r²SCAN+rVV10 gives the rhombohedral CuAlO2 (11-20)/rhombohedral AgScO2 (0001) interface, fit 3 an interfacial work of separation of 1.13 J m-2, a shortest film–substrate distance of 2.19 angstrom and an interfacial dipole of -0.0456 eV.

r²SCAN+rVV10 predicts that the trigonal Ta2C (10-10)/4H SiC (10-10) interface, fit 3 (remark: this method failed a lab check: work of separation) has an interfacial work of separation of 5.08 J m-2.

r²SCAN+rVV10 predicts that the cubic PdCu3 (111)/hexagonal MoSe2 (0001) interface (remark: this method failed a lab check: work of separation) has an interfacial work of separation of 1.01 J m-2.

r²SCAN+rVV10 gives the cubic ZnSe (111)A/rhombohedral InSe (0001) interface an interfacial work of separation of 0.358 J m-2, a shortest film–substrate distance of 2.93 angstrom and an interfacial dipole of 0.494 eV.

r²SCAN+rVV10 gives the cubic CaF2 (110)/hexagonal CuAlO2 (10-10) interface an interfacial work of separation of 0.836 J m-2, a shortest film–substrate distance of 1.91 angstrom and an interfacial dipole of -2.59 eV.

r²SCAN+rVV10 gives the hexagonal NaO (10-10)/cubic GaSb (110) interface an interfacial work of separation of 1.28 J m-2, a shortest film–substrate distance of 1.95 angstrom and an interfacial dipole of -2.99 eV.

r²SCAN+rVV10 gives the hexagonal PtSn (10-10)/hexagonal WC (10-11) interface an interfacial work of separation of 2.28 J m-2, a shortest film–substrate distance of 2.27 angstrom and a work function difference (PtSn minus WC) of 0.32 eV.

r²SCAN+rVV10 gives the tetragonal LaOBr (001)/monoclinic Ga2O3 (100) interface an interfacial work of separation of 0.307 J m-2, a shortest film–substrate distance of 3.00 angstrom and an interfacial dipole of -0.353 eV.

r²SCAN+rVV10 gives the SnSe (010) [Cmcm]/tetragonal MgGeAs2 (001) interface an interfacial work of separation of 0.76 J m-2, a shortest film–substrate distance of 2.56 angstrom and an interfacial dipole of -1.00 eV.

r²SCAN+rVV10 predicts that the rhombohedral Ca2AsI (10-14)/tetragonal MgF2 (100) interface has an interfacial work of separation of 0.86 J m-2, a shortest film–substrate distance of 2.28 angstrom and an interfacial dipole of -0.98 eV.

r²SCAN+rVV10 predicts that the hexagonal YSi2 (10-10)/tetragonal TiAl (110) interface has an interfacial work of separation of 3.38 J m-2, a shortest film–substrate distance of 2.59 angstrom and a work function difference (YSi2 minus TiAl) of 0.371 eV.

r²SCAN+rVV10 gives the rhombohedral PtTe (0001)/hexagonal Nb2GaC (0001) interface an interfacial work of separation of 2.53 J m-2, a shortest film–substrate distance of 2.69 angstrom and a work function difference (PtTe minus Nb2GaC) of 0.09 eV.

r²SCAN+rVV10 gives the tetragonal SnO2 (110)/cubic NaCl (110) interface an interfacial work of separation of 0.734 J m-2, a shortest film–substrate distance of 2.38 angstrom and an interfacial dipole of 1.28 eV.

r²SCAN+rVV10 predicts that P6/mmm YGa2(10-11) on Amm2 KNbO3(010) (remark: this method failed a lab check: work of separation) has an interfacial work of separation of 1.50 J m-2.

r²SCAN+rVV10 gives the hexagonal La (0001)/tetragonal AgAlTe2 (101) interface (remark: this method failed a lab check: work of separation) an interfacial work of separation of 1.77 J m-2.

r²SCAN+rVV10 predicts that I4/mcm TiSb2(101) on Pm-3m NbO(100) has an interfacial work of separation of 2.64 J m-2, a shortest film–substrate distance of 2.12 angstrom and a work function difference (TiSb2 minus NbO) of 1.06 eV.

r²SCAN+rVV10 predicts that the tetragonal Cs2HgO2 (001)/tetragonal AlInAs2 (100) [zincblende (110)] interface has an interfacial work of separation of 0.19 J m-2, a shortest film–substrate distance of 3.77 angstrom and an interfacial dipole of -1.63 eV.

r²SCAN+rVV10 predicts that the Ni (001)/NaF (001) (rock salt structure) interface (remark: this method failed a lab check: a work of adhesion's change between two substrates) has an interfacial work of separation of 0.46 J m-2, a metal–substrate work of adhesion W_a (not exceeding 2σ_metal) of 0.46 J m-2 and a contact angle of 148 degrees.

r²SCAN+rVV10 predicts that the tetragonal Sn (101)/rhombohedral B6O (10-11) interface (remark: this method failed a lab check: work of separation) has an interfacial work of separation of 2.33 J m-2.

r²SCAN+rVV10 predicts that the cubic BaS (100)/cubic MgO (100) interface, fit 2 has an interfacial work of separation of 0.455 J m-2, a shortest film–substrate distance of 2.90 angstrom and an interfacial dipole of -0.0879 eV.

r²SCAN+rVV10 gives the rhombohedral MgTiO3 (0001)/rhombohedral TeO3 (0001) interface an interfacial work of separation of 2.96 J m-2, a shortest film–substrate distance of 1.87 angstrom and an interfacial dipole of -2.90 eV.

r²SCAN+rVV10 gives the cubic Ar (100)/orthorhombic SrCO3 (101) interface an interfacial work of separation of 0.126 J m-2, a shortest film–substrate distance of 3.37 angstrom and an interfacial dipole of -0.143 eV.

r²SCAN+rVV10 gives the Pt (001)/Nb2O5 (111) (B-type pentoxide structure) interface (remark: this method failed a lab check: a work of adhesion's change between two substrates) an interfacial work of separation of 1.07 J m-2, a metal–substrate work of adhesion W_a (not exceeding 2σ_metal) of 1.07 J m-2 and a contact angle of 125 degrees.

r²SCAN+rVV10 predicts that the hexagonal YCuO2 (11-20)/trigonal HfS2 (0001) interface has an interfacial work of separation of 0.54 J m-2, a shortest film–substrate distance of 2.55 angstrom and an interfacial dipole of -0.86 eV.